- Mn2Co4GeSb (space group R-3m): rVV10 (remark: another spin order may be lower) total magnetic moment per formula unit 11.00 μ_B
- PaNSe (space group P4/nmm): r²SCAN+rVV10 total magnetic moment per formula unit 0.00 μ_B
- Zn5SeS4 (space group I-4): r²SCAN total magnetic moment per formula unit 0.00 μ_B
- CaHf4N6 (space group C2/m): r²SCAN total magnetic moment per formula unit 0.00 μ_B
- La2NiPtGe6 (space group P4mm): r²SCAN total magnetic moment per formula unit 0.00 μ_B
- FeGeS (space group Pmn21): r²SCAN total magnetic moment per formula unit 0.00 μ_B
- Ag2SiS3 (space group Cmc21): HSE total magnetic moment per formula unit 0.00 μ_B
- Pd2SnBi2 (space group Pnnm): r²SCAN+rVV10 total magnetic moment per formula unit 0.00 μ_B
- BiScO3 (space group R-3): r²SCAN+D4 total magnetic moment per formula unit 0.00 μ_B
- Y8HfN11 (space group P4mm): r²SCAN total magnetic moment per formula unit 0.00 μ_B
- CoWF6 (space group R-3): GGA-PBEsol total magnetic moment per formula unit 1.00 μ_B
- Sr7Tl6Br2 (space group I4/mmm): r²SCAN+rVV10 total magnetic moment per formula unit 0.00 μ_B
- ScIn2W2N4 (space group R-3m): r²SCAN+rVV10 total magnetic moment per formula unit 0.00 μ_B
- Sr3Sn2GeTe6 (space group Pm): rev-vdW-DF2 total magnetic moment per formula unit 0.00 μ_B
- ErSeO3Cl (space group Pnma): TASK (remark: another spin order may be lower) total magnetic moment per formula unit 3.0 μ_B
- CaScAuB3C3Bi (space group R3): r²SCANh total magnetic moment per formula unit 0.00 μ_B
- CrV4CN4 (space group Amm2): r²SCAN total magnetic moment per formula unit 0.00 μ_B
- BaCuF6 (space group R-3m): r²SCAN total magnetic moment per formula unit 1.00 μ_B
- Zr5Al3N (space group P63/mcm): r²SCAN total magnetic moment per formula unit 0.00 μ_B
- In2V2O7 (space group Fd-3m): r²SCAN+U total magnetic moment per formula unit 2.00 μ_B
- Rh2ZrSi (space group Cmcm): r²SCAN total magnetic moment per formula unit 0.00 μ_B
- HfWN2 (space group Pnma): r²SCAN total magnetic moment per formula unit 0.00 μ_B
- Rb2CuVO4 (space group C2/m): r²SCAN total magnetic moment per formula unit 0.00 μ_B
- NaMnAs (space group P4/nmm): GGA-PBE (remark: not the ground state) total magnetic moment per formula unit 2.02 μ_B
- Li2IrSi3 (space group P63/mmc): GGA-PBE total magnetic moment per formula unit 0.00 μ_B
- La2SbAs2 (space group P4/nmm): r²SCAN total magnetic moment per formula unit 0.00 μ_B
- K2GeF6 (potassium germanium fluoride) (space group P63mc): r²SCAN total magnetic moment per formula unit 0.00 μ_B
- CrCo6Sn (space group P4/mmm): BLYP+SOC total magnetic moment per formula unit 0.00 μ_B
- Y2CAt2 (space group R-3m): r²SCAN+rVV10 total magnetic moment per formula unit 0.00 μ_B
- TiAg3 (space group I4/mmm): r²SCAN (remark: another spin order may be lower) total magnetic moment per formula unit 1.05 μ_B
- In(TeO3)Br (space group Pmn21): r²SCAN total magnetic moment per formula unit 0.00 μ_B
- YMn2SbO6 (space group R3): PBE+U total magnetic moment per formula unit 0.00 μ_B